Formula & Symmetry & Theory & Result \\
\hline
cubic cadmium oxide & Fm$\bar{3}$m & AM05 & cell volume V 104.2 Å³; number of formula units Z 4 \\
orthorhombic TiHfSi$_4$ & Amm2 & r2SCAN meta-GGA & unit-cell volume 182.4 Å³; number of formula units Z 2 \\
monoclinic TaScCd$_2$O$_6$ & P2$_1$/c & r2SCAN meta-GGA & unit cell volume (20 atoms) 239.2 Å³ \\
monoclinic NbTa$_2$C$_3$ & C2/m & PET-OMat-S (machine-learned potential) & unit-cell volume (24 atoms) 271.2 Å³ \\
cubic Ti$_2$ZnBaN$_4$ & P2$_1$3 & r2SCAN meta-GGA & unit cell volume 469.1 Å³; number of formula units Z 4 \\
rutile tungsten dioxide & - & DFT-LDA & unit cell volume (Z = 2) 64.70 Å³ \\
tetragonal Al$_2$Pd$_2$Sr & P4/nmm & r2SCAN meta-GGA & volume of the unit cell 200.4 Å³; number of atoms in the cell 10 \\
orthorhombic VCrLiSe$_4$ & Imma & r2SCAN+rVV10 & conventional cell volume (Z = 4) 572.6 Å³ \\
ScNb2B6 & P6/mmm & PET-OMAD-S (machine-learned potential) & unit cell volume 82.90 Å³; number of formula units Z 1; volume per atom 9.212 Å³ \\
orthorhombic TiYF$_7$ & Pmmn & r2SCAN+rVV10 & unit cell volume (Z = 2) 218.0 Å³; volume per atom 12.11 Å³ \\
tetragonal CdBeSi$_2$P$_4$ & I$\bar{4}$ & HSE06 hybrid DFT & volume of the conventional unit cell (16 atoms) 300.7 Å³ \\
tetragonal InNb$_2$ & I4/mmm & r2SCAN meta-GGA & cell volume (6 atoms) 116.2 Å³; volume per atom 19.36 Å³ \\
orthorhombic Fe$_5$Mn & Amm2 & r2SCAN meta-GGA & cell volume (Z = 2) 151.3 Å³; volume per atom 12.61 Å³ \\
tetragonal AlZn$_2$Ta & P4/mmm & DFT (PBEsol) & conventional cell volume (4 atoms) 58.90 Å³ \\
ZnSnSbBi & R3m & DFT-LDA & cell volume V (hexagonal axes) 376.9 Å³; number of formula units Z 3 \\
hexagonal Al$_3$Ag$_2$La & P6/mmm & rMS-RPBEl & unit cell volume 119.7 Å³; number of atoms in the cell 6 \\
C15 TaBe$_2$ & - & r2SCAN meta-GGA & unit-cell volume 275.6 Å³; number of formula units Z 8 \\
tetragonal VMoC & I$\bar{4}$2d & HSE12s & cell volume (24 atoms) 276.5 Å³ \\
AgIn3P2Se2 & P-4m2 & r2SCAN meta-GGA & conventional cell volume 214.9 Å³; number of formula units Z 1; volume per atom 26.86 Å³ \\
Li3AgTe & P63/m & SOGGA & cell volume (Z = 2) 212.6 Å³ \\
rhombohedral Zr$_2$Ba$_2$Ge$_3$O$_{12}$ & R$\bar{3}$ & PET-OMat-S (machine-learned potential) & conventional cell volume (hexagonal axes, Z = 3) 727.7 Å³ \\
triclinic InIrCa$_4$ & P$\bar{1}$ & r2SCAN meta-GGA & unit-cell volume 356.0 Å³; number of atoms in the cell 12 \\
CsCl-type VMn & - & DFT (PBE) & unit cell volume (2 atoms) 23.85 Å³ \\
orthorhombic Fe$_4$Ba$_2$P$_3$Br$_3$ & Amm2 & PET-OMat-S (machine-learned potential) & cell volume 571.3 Å³; number of formula units Z 2; volume per atom 23.81 Å³ \\
monoclinic C$_6$ON$_4$ & P2$_1$/c & HSE06+D3 & cell volume V 661.8 Å³; number of formula units Z 4 \\
rhombohedral Al$_5$InN$_6$ & R32 & DFT-LDA & conventional cell volume (hexagonal axes, Z = 3) 375.3 Å³ \\
tetragonal Hf$_4$Co$_4$Si$_7$ & I4/mmm & SevenNet-0 (machine-learned potential) & unit-cell volume 836.6 Å³; number of formula units Z 4 \\
NaMnP & R-3m & r2SCAN meta-GGA & volume of the conventional unit cell (hexagonal axes, Z = 6) 356.6 Å³ \\
triclinic MgAg$_7$K$_{24}$F$_{48}$ & P$\bar{1}$ & r2SCAN meta-GGA & conventional cell volume (80 atoms) 1313 Å³ \\
orthorhombic sodium ditungstate & Cmce & r2SCAN meta-GGA & cell volume V 1263 Å³; number of formula units Z 8 \\
WO3 & P-421m & r2SCAN meta-GGA & unit cell volume (Z = 4) 223.1 Å³; volume per atom 13.94 Å³ \\
tetragonal Al$_4$Ag$_3$CuPt$_2$Rh$_2$Ti$_4$ & I$\bar{4}$2m & DFT (PBEsol) & conventional cell volume (Z = 2) 475.3 Å³ \\